Crystal	Space group	Case	Method	Remark	Result
CuPtF6	R-3	+1% uniaxial strain along [0001]	r2SCAN	-	lowest zone-centre optic mode frequency (negative when imaginary) -1114 cm^-1
Pb3Si5	I-42m	-	HSE12	-	lowest zone-centre optic mode frequency (negative when imaginary) 55.98 cm^-1
Ta2WSnS8	P3m1	on the lattice of Ta2WSnSe8	rVV10	-	lowest zone-centre optic mode frequency (negative when imaginary) -85.31 cm^-1
SrCaLaTaO6	Cm	-	HSE06	-	lowest zone-centre optic mode frequency (negative when imaginary) 32.00 cm^-1
In2AlNAs2	I-4m2	-	PET-OMat-S (machine-learned potential)	-	lowest zone-centre optic mode frequency (negative when imaginary) 60.88 cm^-1
Ta2Si	I4/mcm	+3% biaxial strain in the (001) plane	vdW-DF3-opt2	-	lowest zone-centre optic mode frequency (negative when imaginary) 102.7 cm^-1
Fr4Na4Te3Se	I4mm	-	PET-MAD-S 1.6 (machine-learned potential)	-	lowest zone-centre optic mode frequency (negative when imaginary) 21.95 cm^-1
KAuSe2O8	P-1	-	r2SCAN	-	lowest zone-centre optic mode frequency (negative when imaginary) 57.73 cm^-1; polarization-averaged long-wavelength refractive index 1.714
ScIrGa2	Cmcm	-	r2SCAN	-	lowest zone-centre optic mode frequency (negative when imaginary) 69.19 cm^-1
CoCu8	I4/mmm	-	r2SCAN	-	lowest zone-centre optic mode frequency (negative when imaginary) 141.3 cm^-1
V2Pt3Zn	P4/mmm	-	PBEsol	-	lowest zone-centre optic mode frequency (negative when imaginary) 66.86 cm^-1
Cu3NiAl8	Pm-3m	-	PET-OMat-S (machine-learned potential)	-	lowest zone-centre optic mode frequency (negative when imaginary) 146.8 cm^-1
LiCaCoH6	F-43m	-2% biaxial strain in the (110) plane	PBEsol	-	lowest zone-centre optic mode frequency (negative when imaginary) 190.0 cm^-1; average high-frequency dielectric constant 4.664; polarization-averaged long-wavelength refractive index 2.159
BiCuO2	R-3m	-	HSE06	-	lowest zone-centre optic mode frequency (negative when imaginary) -48.97 cm^-1
GeSi3	I-42d	+3% uniaxial strain along [100]	LDA	-	lowest zone-centre optic mode frequency (negative when imaginary) 115.1 cm^-1
VB3	R-3m	on the lattice of WB3	r2SCAN	-	lowest zone-centre optic mode frequency (negative when imaginary) 225.2 cm^-1
Hf4Cr	I4/m	on the lattice of Hf4W	MACE-MPA-0 (machine-learned potential)	-	lowest zone-centre optic mode frequency (negative when imaginary) 34.80 cm^-1
LaPdInGa2	I-4m2	-	PBEsol	-	lowest zone-centre optic mode frequency (negative when imaginary) 64.89 cm^-1
Ga2TaAsO8	Cmmm	-	r2SCAN	-	lowest zone-centre optic mode frequency (negative when imaginary) -64.42 cm^-1; average high-frequency dielectric constant 4.556; polarization-averaged long-wavelength refractive index 2.135
MoPd4	I4/m	+3% biaxial strain in the (001) plane	r2SCAN	-	lowest zone-centre optic mode frequency (negative when imaginary) 132.1 cm^-1
Sn2GeSi9	P3m1	+2.4% uniaxial strain along [0001], other dimensions held	PBEsol	-	lowest zone-centre optic mode frequency (negative when imaginary) 38.67 cm^-1
Y4AsBiSb2	Cmmm	-3.6% biaxial strain in the (001) plane	MACE-MPA-0 (machine-learned potential)	-	lowest zone-centre optic mode frequency (negative when imaginary) 52.75 cm^-1
In3GaN2As2	Cm	+1% biaxial strain in the (010) plane, other dimensions held	PET-MAD-S 1.6+D3(BJ) (machine-learned potential)	-	lowest zone-centre optic mode frequency (negative when imaginary) 55.66 cm^-1
FeNi2HgN	P4/mmm	on the lattice of FeNi2ZnN	r2SCAN	-	lowest zone-centre optic mode frequency (negative when imaginary) 144.1 cm^-1
SrMgPtGe2	I-4m2	-	r2SCAN	-	lowest zone-centre optic mode frequency (negative when imaginary) 72.60 cm^-1
Ag2B2SeTe3	C2	+3% biaxial strain in the (001) plane	r2SCAN	-	lowest zone-centre optic mode frequency (negative when imaginary) 29.36 cm^-1; average high-frequency dielectric constant 9.854; polarization-averaged long-wavelength refractive index 3.139
A15 V3Si	-	-1% uniaxial strain along [110]	HSE06	-	lowest zone-centre optic mode frequency (negative when imaginary) -97.71 cm^-1
V2Pb	I4/mmm	on the lattice of Ta2Pb	HSE06	-	lowest zone-centre optic mode frequency (negative when imaginary) -65.65 cm^-1
Na2CaMgAs2	P-4m2	-	PBEsol	-	lowest zone-centre optic mode frequency (negative when imaginary) 19.74 cm^-1
Ti2V3Fe	R-3m	-	MACE-MPA-0 (machine-learned potential)	doubtful: it relaxed to a cell whose proportions differ from the given one's by over 8%	lowest zone-centre optic mode frequency (negative when imaginary) 112.0 cm^-1
NbW4VC6	P-6m2	-	PET-OMat-S (machine-learned potential)	-	lowest zone-centre optic mode frequency (negative when imaginary) 63.38 cm^-1
PbMgSnTe3	Imm2	-	MACE-MPA-0 (machine-learned potential)	-	lowest zone-centre optic mode frequency (negative when imaginary) -44.35 cm^-1